We ran MS2 on V$_{5}$RhIn$_{2}$ (P$\bar{4}$m2, No. 115) and found that its density of states within about 0.2 eV of the Fermi energy is 0.651 states/eV per atom.

We ran MACE-MPA-0 (machine-learned potential) on Sc$_{2}$PtCoGa$_{4}$ (Amm2, No. 38) (remark: without LO-TO splitting) and found that its highest optical phonon frequency at Γ is 234 1/cm.

When AlSe (P6$_{3}$/mmc, No. 194) (at 300 kelvin) is calculated with r²SCAN+rVV10, the median mean free path of heat-carrying phonons is 96 nm, the median speed of heat-carrying phonons is 2.4 km/s and the median lifetime of heat-carrying phonons is 37 ps.

We ran r²SCAN on K$_{2}$Ni$_{2}$CrSe$_{4}$ (C2/m, No. 12) and found that its EFG V$_{zz}$ (K) is -1.64 ×10²¹ V/m², its electric field gradient asymmetry η at the potassium nucleus is 0.27, its absolute value of the nuclear quadrupole coupling constant of potassium is 2.39 MHz, its highest ν$_{NQR}$(K) is 1.21 MHz, its EFG V$_{zz}$ (Ni) is 3.41 ×10²¹ V/m² and its electric field gradient asymmetry η at the nickel nucleus is 0.73.

When Sc2PO (R-3m) is calculated with MACE-MPA-0 (machine-learned potential), the lowest optical phonon frequency at Γ (imaginary shown as negative) is 134.7 1/cm.

When orthorhombic CuGeO3 (Pmma) is calculated with r²SCAN+U, the avg. spin mag. moment per Cu (own + induced) is 1 Bohr magnetons.

We ran r²SCAN + spin-orbit coupling on AuGaCr$_{4}$S$_{8}$ (F$\bar{4}$3m, No. 216) and found that its orbital moment per Cr atom (M ∥ a) is -0.020 Bohr magnetons.

When CuFe5O8 (F-43m) is calculated with r²SCAN+U, the centroid of the Cu-projected phonon DOS is 142 1/cm, the centroid of the Fe-projected phonon DOS is 242 1/cm and the centroid of the O-projected phonon DOS is 429 1/cm.

We ran r²SCAN on Cu$_{2}$AuGeSe$_{4}$ (I$\bar{4}$2m, No. 121) and found that its compression modulus is 70 GPa.

When a (010)-oriented surface of ScAu$_{5}$ (C2/m, No. 12) (4.1-Å-thick slab) is calculated with PBEsol, the density of states within about 0.2 eV of the Fermi energy is 0.525 states/eV per atom.

When K2ZnMnCl6 (R-3) is calculated with r²SCAN+U, the net magnetization is 0.0 μB/atom.

When a cubic BaS(100)/tetragonal BiOF(001) stack is calculated with r²SCAN+rVV10 with HSE06 band edges, the valence band offset ΔE$_{v}$ (positive if lower in BiOF) is 2.04 eV.

When SrCuSi (P63/mmc) is calculated with LDA+SOC (remark: doubtful: the average over energy may be far from the value at the Fermi level itself, and can even change the other way), the density of states within about 0.2 eV of the Fermi energy is 0.693 states/eV per atom.

When a (10$\bar{1}$)-oriented surface of WGeAs (C2/m, No. 12) is calculated with r²SCAN, the WF is 4.9 eV.

When LT-TiPtGe (ε_[001] = -1%, uniaxial) is calculated with PET-OMat-S (machine-learned potential), the elastic strain energy is 0.599 meV/atom and the σ (uniaxial, tension positive) is -1.042 GPa.

We ran r²SCAN on Na2NdPd2 (P4/mbm) (remark: 4f moments left out) and found that its largest atomic magnetic moment is 0.09 Bohr magnetons, its μ$_{0M}$ is 0.00 T, its unsigned degree of spin polarisation at E$_{F}$ is 0.00 % and its magnetic energy difference ΔE = E$_{other}$ − E$_{FM}$ (lowest-energy other order) is -7 meV per magnetic atom.